Compound & Symmetry & Method & Result \\
\hline
titanium vanadium oxide (TiV$_2$O$_4$) & Fd$\bar{3}$m, no. 227 & r²SCAN+U & modulus of the vanadium nuclear quadrupole coupling e²Qq/h 0.104 MHz; highest pure quadrupole resonance frequency of vanadium 0.021 MHz; electric field gradient V$_{zz}$ at O 1.80 ×10²¹ V/m²; EFG asymmetry parameter η at the O site 0.05; modulus of the oxygen nuclear quadrupole coupling e²Qq/h 1.12 MHz; highest pure quadrupole resonance frequency of oxygen 0.335 MHz \\
SrPdZn$_4$ intermetallic & Pmma, no. 51 & r²SCAN & modulus of the palladium nuclear quadrupole coupling e²Qq/h 102 MHz; highest pure quadrupole resonance frequency of palladium 27.8 MHz \\
europium zinc germanide (EuZn$_2$Ge$_2$) & I4/mmm, no. 139 & r²SCAN & modulus of the zinc nuclear quadrupole coupling e²Qq/h 7.17 MHz; highest pure quadrupole resonance frequency of zinc 2.15 MHz; electric field gradient V$_{zz}$ at Ge 8.00 ×10²¹ V/m²; EFG asymmetry parameter η at the Ge site 0.00; modulus of the germanium nuclear quadrupole coupling e²Qq/h 37.9 MHz; highest pure quadrupole resonance frequency of germanium 6.32 MHz \\
V$_6$CrMn$_2$ intermetallic & C2/m, no. 12 & r²SCAN & modulus of the manganese nuclear quadrupole coupling e²Qq/h 19.5 MHz; highest pure quadrupole resonance frequency of manganese 5.84 MHz \\
Au2GaGe & R3m & r²SCAN & modulus of the germanium nuclear quadrupole coupling e²Qq/h 8.38 MHz; highest pure quadrupole resonance frequency of germanium 1.40 MHz \\
palladium bismuth antimonide (Pd$_8$Bi$_2$Sb) & Immm, no. 71 & r²SCAN & modulus of the antimony nuclear quadrupole coupling e²Qq/h 75.7 MHz; highest pure quadrupole resonance frequency of antimony 21.8 MHz \\
Cs$_2$KTlBi$_2$ intermetallic & Ibam, no. 72 & r²SCAN+rVV10 & modulus of the potassium nuclear quadrupole coupling e²Qq/h 2.64 MHz; highest pure quadrupole resonance frequency of potassium 1.36 MHz; electric field gradient V$_{zz}$ at Tl 2.97 ×10²¹ V/m²; EFG asymmetry parameter η at the Tl site 0.62; electric field gradient V$_{zz}$ at Bi -74.7 ×10²¹ V/m²; EFG asymmetry parameter η at the Bi site 0.12 \\
Ca$_2$Ni$_3$Ga$_4$ intermetallic & Fmmm, no. 69 & r²SCAN & modulus of the gallium nuclear quadrupole coupling e²Qq/h 23.4 MHz; highest pure quadrupole resonance frequency of gallium 11.7 MHz \\